Simulation summary

Q: What does r2SCAN meta-GGA give for Co₆Pt₁₂Cu (R-3)?
A: The cell volume (hexagonal axes) is 798.0 Å³, the number of formula units Z is 3 and the volume per atom is 14.00 Å³.

Task: estimate the HSEsol result for Mg₂HgZn₃Se₆ (P3m1).
Answer: cell volume 293.5 Å³ and number of atoms in the cell 12